crystal	symmetry	system	method	result
tetragonal Fe3YSr2O8	P4/mmm	T = 300 K	r2SCAN+U	phonon frequency below which 50% of the heat is carried 77 1/cm; phonon frequency below which 90% of the heat is carried 348 1/cm
rhombohedral TiHfC2	R-3m	-	r2SCAN meta-GGA	volume per atom 11 A^3/atom